Calculated properties

According to r²SCAN, PtAgC (C2/m) has a net moment per formula unit of 0.00 μB.
At the r²SCAN+rVV10 level, Nb3SBr7 (P3m1) shows a total magnetic moment of 0.00 μB per formula unit.
At the r²SCAN+rVV10 level, MnFeO3 (Pnma) shows a magnetic moment of 0.00 μB per formula unit.
At the HSE06 level, LaIrO3 (Pnma) shows a net magnetic moment of 0.00 μB/formula unit.
According to r²SCAN, Nb3VO8 (C222) (remark: another spin order may be lower) has a total spin moment of 0.71 μB per formula unit.
At the r²SCAN level, Pd2Cu11Zn7 (P4/mmm) shows a magnetic moment per formula unit of 0.00 μB.
According to r²SCAN, FeNi2 (I4/mmm) has a net magnetic moment of 4.22 μB/formula unit.
According to r²SCAN+rVV10, Ag2TeO2 (R-3m) has a total spin moment of 0.00 μB per formula unit.